Computed values

the Mg2Ga (1 1 0) surface (I4/mcm) was studied in r2SCAN, where its specific surface energy equals 0.73 J/m2.

The (111) surface of C15 LaRu2 (Fd-3m) was studied in PBE, where its specific surface energy equals 1.24 J/m2.

The (0001) surface of ScAl3C3 (P63/mmc) was studied in r2SCAN, where its specific surface energy equals 2.58 J/m2.

Within PBEsol, the CSi2 (10-10) surface (P-3m1) (8.3-Å-thick slab) is found to have a specific surface energy of 1.39 J/m2.

Within MACE-MPA-0 (machine-learned potential), the TiTaSiGe (1 0 0) surface (Pmmn) (3.6-Å-thick slab) is found to have a specific surface energy of 1.75 J/m2.

Within r2SCAN, the Y2ON (1 1 0) surface (P4/mmm) is found to have a specific surface energy of 1.15 J/m2.

The (001) surface of Sb2O3 (Pccn) (10.8 Å film) was studied in PBE (remark: doubtful: it includes the strain energy of another functional's geometry), where its specific surface energy equals 0.82 J/m2.

The (0 1 0) surface plane of Ta2O5 (tantala) (Cmmm) (19.5-Å-thick slab) was studied in PET-MAD-S 1.6 (machine-learned potential), where its specific surface energy equals 0.77 J/m2.

Within r2SCAN, the α-hafnium (10-10) surface (5.5-Å-thick slab) (remark: doubtful: it includes the strain energy of another functional's geometry) is found to have a specific surface energy of 2.12 J/m2.

Within r2SCAN+rVV10, the (101) surface of YH (P42/mmc) is found to have a specific surface energy of 1.05 J/m2.

the Cs2Cu(SH)S (1 0 0) surface (C2/m) (another cut of the same face) was studied in r2SCAN+rVV10, where its specific surface energy equals 0.16 J/m2.

the Na3NbI2F6 (11-20) surface (P-3) was studied in r2SCAN+rVV10, where its specific surface energy equals 0.27 J/m2.

the LaPtGe (1 1 0) surface (I41md) (7.6-Å-thick slab) was studied in r2SCAN (remark: doubtful: it includes the strain energy of another functional's geometry), where its specific surface energy equals 1.10 J/m2.

Within r2SCAN, the BaNiC2 (1 0 2) surface (Amm2) (nonmagnetic calculation) is found to have a specific surface energy of 0.65 J/m2.

Within r2SCAN, the rutile tantalum dioxide (1 0 1) surface is found to have a specific surface energy of 1.31 J/m2.

Within r2SCAN, the (111) surface of Sm2Hf2O7 (Fd-3m) (remark: may be polar) is found to have a specific surface energy of 1.70 J/m2.

The (0001) surface of Ba3(BO3)P (P63/mmc) was studied in r2SCAN+rVV10 (remark: may be polar), where its specific surface energy equals 0.94 J/m2.

the RbCu2Si (0 0 1) surface (Cmmm) (another cut of the same face) was studied in r2SCAN+rVV10, where its specific surface energy equals 0.68 J/m2.

Within r2SCAN+rVV10, the (011) surface of LaPt (Pmma) (remark: perhaps lowered by a distortion) is found to have a specific surface energy of 1.10 J/m2.

the orthorhombic magnesium silicon nitride (1 0 0) surface (Pna21) (10.6-Å-thick slab) was studied in PBE, where its specific surface energy equals 1.86 J/m2.

Within PBE+D3(BJ), the (010) surface of GeSi3O8 (Immm) (9.0 Å film) (remark: doubtful: it includes the strain energy of another functional's geometry) is found to have a specific surface energy of 1.71 J/m2.

Within r2SCAN, the NiCu2Al (11-20) surface (R-3m) (5.2-Å-thick slab) (remark: doubtful: it includes the strain energy of another functional's geometry) is found to have a specific surface energy of 1.62 J/m2.

the ZrVC2 (10-10) surface (R-3m) (3.6-Å-thick slab) was studied in PBEsol, where its specific surface energy equals 2.84 J/m2.

The (10-11) surface of Zr5Al4 (P63/mcm) was studied in r2SCAN, where its specific surface energy equals 1.88 J/m2.

the WNiIr (1 0 1) surface (Imm2) (nonmagnetic calculation) was studied in r2SCAN, where its specific surface energy equals 3.17 J/m2.

The (10-10) surface of MnSb (P63/mmc) (6.9 Å film) was studied in vdW-DF2 (remark: doubtful: it includes the strain energy of another functional's geometry), where its specific surface energy equals 0.45 J/m2.

the BaRh2B2 (0 0 1) surface (I4/mmm) (another cut of the same face) was studied in r2SCAN+rVV10, where its specific surface energy equals 1.35 J/m2.

Within WC, the TiRh (11-20) surface (P-6m2) (5.7-Å-thick slab) (remark: doubtful: it includes the strain energy of another functional's geometry) is found to have a specific surface energy of 1.87 J/m2.

The (11-20) surface of In2NAs (R3m) (7.7 Å film) was studied in PET-MAD-S 1.6 (machine-learned potential), where its specific surface energy equals 0.40 J/m2.

the orthorhombic dicalcium silicide (2 1 0) surface was studied in r2SCAN+rVV10, where its specific surface energy equals 0.92 J/m2.

Within r2SCAN, the Ba2PdSb (3 1 1) surface (Fm-3m) is found to have a specific surface energy of 0.18 J/m2.

Within r2SCAN, the LuOs2 (1 1 1) surface (Fd-3m) (another cut of the same face) is found to have a specific surface energy of 2.50 J/m2.